We ran r2SCAN on Rh2Sr3 (space group Cmmm) and found that its ΔE_hull is 32 meV per atom, its E_coh per atom is 3.44 eV atom⁻¹, its N(EF) is 0.61 per eV per atom, its unrenormalized Sommerfeld coefficient γ0 is 7.20 mJ/(mol K²) and its crystal density is 4.80 g/cm^3.
When Al2PdTi (space group P4/mmm) is calculated with r2SCAN, the ΔE_hull is 11 meV per atom, the E_coh per atom is 4.68 eV atom⁻¹, the N(EF) is 0.34 per eV per atom, the unrenormalized Sommerfeld coefficient γ0 is 3.24 mJ/(mol K²) and the crystal density is 5.71 g/cm^3.
We ran r2SCAN on Nb4Sr3BaO12 (space group P4/mmm) and found that its ΔE_hull is 3 meV per atom, its E_coh per atom is 6.46 eV atom⁻¹, its N(EF) is 0.25 per eV per atom, its unrenormalized Sommerfeld coefficient γ0 is 11.6 mJ/(mol K²) and its crystal density is 6.01 g/cm^3.
When GaCu5Ni6 (space group Immm) is calculated with r2SCAN, the ΔE_hull is 61 meV per atom, the E_coh per atom is 4.22 eV atom⁻¹, the N(EF) is 0.62 per eV per atom, the unrenormalized Sommerfeld coefficient γ0 is 17.6 mJ/(mol K²) and the crystal density is 9.28 g/cm^3.
When Ni2MgLa (space group P63/mmc) is calculated with r2SCAN, the ΔE_hull is 67 meV per atom, the E_coh per atom is 3.91 eV atom⁻¹, the N(EF) is 0.55 per eV per atom, the unrenormalized Sommerfeld coefficient γ0 is 5.16 mJ/(mol K²) and the crystal density is 5.96 g/cm^3.
We ran r2SCAN on In5Pt6B2 (space group P-62m) and found that its ΔE_hull is 50 meV per atom, its E_coh per atom is 5.00 eV atom⁻¹, its N(EF) is 0.21 per eV per atom, its unrenormalized Sommerfeld coefficient γ0 is 6.5 mJ/(mol K²), its crystal density is 13.03 g/cm^3 and its formation energy per atom including spin-orbit coupling is -0.474 eV atom⁻¹.
We ran r2SCAN on MnLa3N5 (space group I4/mcm) and found that its ΔE_hull is 0.0 meV per atom, its E_coh per atom is 5.57 eV atom⁻¹, its N(EF) is 0.36 per eV per atom, its unrenormalized Sommerfeld coefficient γ0 is 7.56 mJ/(mol K²) and its crystal density is 6.81 g/cm^3.
We ran r²SCAN+U on Fe3Mg2O8 (space group C2/m) and found that its ΔE_hull is 155 meV per atom, its N(EF) is 0.17 per eV per atom, its unrenormalized Sommerfeld coefficient γ0 is 5.2 mJ/(mol K²) and its crystal density is 4.20 g/cm^3.
When Ni10ErSi2 (space group P4/nmm) is calculated with r2SCAN, the ΔE_hull is 8 meV per atom, the N(EF) is 0.76 per eV per atom, the unrenormalized Sommerfeld coefficient γ0 is 23.1 mJ/(mol K²), the crystal density is 8.94 g/cm^3 and the non-4f contribution to the total magnetic moment is 0.75 μB per formula unit.
When RhSc3C4 (space group Immm) is calculated with r2SCAN, the ΔE_hull is 0.0 meV per atom, the E_coh per atom is 6.61 eV atom⁻¹, the N(EF) is 0.31 per eV per atom, the unrenormalized Sommerfeld coefficient γ0 is 5.76 mJ/(mol K²) and the crystal density is 5.12 g/cm^3.
When GaFe2Ti3 (space group P4/mmm) is calculated with r2SCAN, the ΔE_hull is 24 meV per atom, the E_coh per atom is 4.70 eV atom⁻¹, the N(EF) is 0.42 per eV per atom, the unrenormalized Sommerfeld coefficient γ0 is 5.88 mJ/(mol K²) and the crystal density is 6.34 g/cm^3.
We ran r²SCAN+rVV10 on Zr4GaS8 (space group R-3m) and found that its ΔE_hull is 57 meV per atom, its E_coh per atom is 5.59 eV atom⁻¹, its N(EF) is 0.30 per eV per atom, its unrenormalized Sommerfeld coefficient γ0 is 9.2 mJ/(mol K²) and its crystal density is 3.85 g/cm^3.